DFT results

Y<sub>2</sub>Pd<sub>2</sub>Cu [No. 71] was studied in r2SCAN, where its DOS(E<sub>F</sub>) equals 0.49 per eV per atom.